First-principles data

| Formula | Space group | Case | Functional | Remark | Result | experiment |
|---|---|---|---|---|---|---|
| MgCdS2 | P3m1 | - | DFT-PBEsol | - | energy relative to the Pmc21 ordering 2.836 meV atom⁻¹ | - |
| orthorhombic SiSe (silicon monoselenide) | Cmc2₁ | absolute temperature 600 K | r²SCAN+rVV10 | - | frequency at which the normalised accumulated lattice thermal conductivity reaches 50% 78 1/cm; frequency at which the normalised accumulated lattice thermal conductivity reaches 90% 258 1/cm | - |
| scheelite-type scandium vanadate | - | - | HISS | - | lowest zone-center optical phonon frequency (negative if imaginary) 194.9 1/cm | - |
| tetragonal Sr₅Ag₂O₈ | I4/mmm | - | DFT-r2SCAN | - | u_rms of Ag along c at 298 K 0.078 Å; √⟨u_⊥c²⟩ of Ag at 298 K 0.070 Å; u_rms of Sr along c at 298 K 0.091 Å; √⟨u_⊥c²⟩ of Sr at 298 K 0.090 Å; u_rms of O along c at 298 K 0.096 Å; √⟨u_⊥c²⟩ of O at 298 K 0.089 Å | - |
| tetragonal Ba₂Pd₃AuGa₄ | P-4m2 | - | DFT-r2SCAN | - | ρλ along the worst axis 36.1 ×10⁻¹⁶ Ω m² | - |
| Rb2W2O7 | P21/c | - | DFT-r2SCAN | - | bulk modulus 56 GPa | - |
| tetragonal Hf₃Pt₄Bi₂Sb₂ | I-42m | - | HSE06 + SOC | - | ratio of electrical conductivity to relaxation time at 600 K without doping 0.0058 ×10¹⁸ per Ω m s; ratio of electrical conductivity to relaxation time at 900 K without doping 0.11 ×10¹⁸ per Ω m s | - |
| tetragonal Cs₄RbCuO₂Se | P4/mmm | - | r²SCAN+rVV10 | - | m_h* (ab plane) 1.8 m₀; m_h* (∥ c) 50 m₀ | - |
| cubic AgBC₄P₄ | P-43m | - | DFT-r2SCAN | - | median optical transition energy 4.849 eV | - |
| TeSeO4 | Pmmn | - | r²SCAN+rVV10 | - | density of states effective mass of holes 2.3 m₀; effective valence band density of states (300 K) 8.6e+19 cm⁻³; VB1–VB2 splitting 0.00 eV | - |
| Ba2TmSbO6 | Fm-3m | - | DFT-r2SCAN | - | electric field gradient V_zz at Ba 0.00 ×10²¹ V/m²; electric field gradient V_zz at Tm 0.00 ×10²¹ V/m²; electric field gradient V_zz at Sb 0.00 ×10²¹ V/m²; electric field gradient V_zz at O 6.81 ×10²¹ V/m²; η of the EFG at O 0.00; unsigned quadrupole coupling constant (QCC) of O 4.21 MHz | - |
| tetragonal SrCu₉Ga₄ | I4/mcm | - | DFT-r2SCAN | - | average volume of strontium atoms by Bader partitioning 18.2 Å3; average volume of copper atoms by Bader partitioning 13.6 Å3; average volume of gallium atoms by Bader partitioning 15.2 Å3 | - |
| monoclinic ZnN₄H₈Cl₂ | C2/m | - | DFT-r2SCAN | - | strong-absorption onset (α = 10 μm⁻¹) 6.065 eV; spectral reflectance at 589 nm 7.849 %; 589 nm refractive index 1.778; imaginary part of the refractive index at 589 nm 0.000; 193 nm refractive index 2.256; imaginary part of the refractive index at 193 nm 0.300 | - |
| hexagonal Mg₄IrPdIn₂ | P-6m2 | - | DFT-r2SCAN | - | N(E_F) 0.48 per eV per atom | - |
| monoclinic MgGeN₂ (magnesium germanium nitride) | Cm | germanium on the nitrogen site, 2a site (0.2, 0, 0.09), in equilibrium with the host's decomposition products | r²SCAN with HSE06 band edges | further charges may be stable | defect formation energy at mid-gap 4.38 eV | - |
| tetragonal ZnGeP₂ (zinc germanium phosphide) | P-4m2 | (001) plane strained biaxially by +2% | DFT-PBEsol | doubtful: the gap is so narrow that the bands may be crossed or inverted | calculated energy gap 0.04 eV | unstrained ZnGeP2 (I-42d): band gap 2.2 eV |